## β-VO(PO4) (space group Pnma)
r²SCAN results
lattice thermal conductivity in its best direction at 300 K by the Boltzmann equation in r2SCAN: 9.36 W/(m K)
free path beyond which half of the heat is carried at 300 K by the Boltzmann equation in r2SCAN: 15.9 nm
mean lattice thermal conductivity with one isotope of each element at 300 K by the Boltzmann equation in r2SCAN: 5.35 W/(m K)
share of the heat-carrying phonons' scattering that is by four-phonon collisions at 300 K by the Boltzmann equation in r2SCAN: 11 %